[DFT-r2SCAN] Ta3CN2 (space group P-62m), partner: Cu(111): r²SCAN adhesion energy per unit area on copper (111) = 2.34 J/m², wetting ratio with the copper (111) surface calculated using the r²SCAN meta-GGA = 0.75, specific interfacial energy in contact with copper (111) using the r2SCAN functional = 2.10 J/m²